DFT results

When C8H16Mn3N6O16 (space group P-1) is calculated with r2SCAN+U+rVV10, the magnetic moment per formula unit is 5.00 μB.

When Mn2Ni4Zn3 (space group C2/m) is calculated with DFT (r2SCAN) (remark: another spin order may be lower), the net moment is 8.49 μB/formula unit.

We ran DFT (r2SCAN) on VPt6Ga (space group P4/mmm) and found that its magnetic moment is 0.00 μB per formula unit.

When K2Hg2MnS4 (space group C2/c) is calculated with DFT (r2SCAN), the magnetic moment is 0.00 μB/formula unit.

When tristrontium tungstate (space group P21/c) is calculated with r2SCAN+rVV10, the net magnetic moment is 0.00 μB per formula unit.

We ran HSE06+D3 on bismuth telluride (space group Pnma) and found that its magnetic moment is 0.00 μB per formula unit.

When FeRh6In3 (space group P21/m) is calculated with DFT (r2SCAN), the net magnetic moment is 0.00 μB per formula unit.

When lutetium pyrogermanate (space group C2/m) is calculated with DFT-PBEsol, the magnetic moment per formula unit is 0.00 μB.

When MgSnBi2 (space group I-42d) is calculated with r2SCAN+rVV10, the magnetic moment is 0.00 μB per formula unit.

When VCo5Al2 (space group R-3m) is calculated with r2SCAN+rVV10 (remark: doubtful; another spin order may be lower), the magnetic moment is 6.85 μB/formula unit.

We ran DFT (r2SCAN) on TaVCo6 (space group Pmm2) (remark: doubtful; another spin order may be lower) and found that its magnetic moment is 6.17 μB per formula unit.

When Ba6RhS2Cl3 (space group C2/m) is calculated with r2SCAN+rVV10, the net moment per formula unit is 0.86 μB.